Calculated properties

## Mg2GaO2(BO3) (Pbam, orthorhombic)
DFT-r2SCAN results
rms displacement along one axis (Ga, 0 K): 3.6 pm
rms displacement along one axis (Ga, 300 K): 6.1 pm